Computed values

| compound | symmetry | functional | remark | spin wave (SW) bandwidth W_SW [meV] |
|---|---|---|---|---|
| Sr4Nb3MoO12 | Im-3m | DFT (r2SCAN) | - | 604 |
| V3NiAu | I4mm | DFT (r2SCAN) | The state that began with all its spins parallel has lost its moments, and lies 14 meV per spin above this order in r2SCAN, which is far less than parallel spins do in the model. So its spins don't follow the model, and none of these values can be relied on | 358 |
| Sr2RhZrO6 | Fm-3m | DFT (r2SCAN) | - | 250 |